Q: What does r²SCAN give for Sr2Ir (Fm-3m)?
A: The unit-cell volume is 374.8 Å³ and the number of atoms in the cell is 12.

Task: estimate the MS1 result for AsBiLa2 (P4/mmm).
Answer: unit cell volume 131.8 Å³ and number of formula units Z 1

Task: estimate the r2SCAN+D3(BJ) result for YTaS6 (Pm).
Answer: unit-cell volume (Z = 1) 165.2 Å³

Q: What does r2SCAN+D4 give for GaLiS4Zn2 (I-42m)?
A: The unit cell volume is 310.8 Å³, the number of atoms in the cell is 16 and the volume per atom is 19.43 Å³.

Task: estimate the r2SCAN+D4 result for LuYBi2O6 (R3).
Answer: conventional cell volume (hexagonal axes) 459.9 Å³ and number of atoms in the cell 30

Q: What does r2SCAN+U give for Mg3Ni3MnO8 (C2/m)?
A: The unit cell volume is 290.7 Å³ and the number of formula units Z is 2.

Q: What does SevenNet-l3i5 (machine-learned potential) give for SnTe (P-6m2)?
A: The unit-cell volume (Z = 1) is 65.66 Å³ and the volume per atom is 32.83 Å³.

Task: estimate the PET-MAD-S 1.6 (machine-learned potential) result for CaS2Sn (P4/mmm).
Answer: volume of the conventional unit cell (4 atoms) 96.37 Å³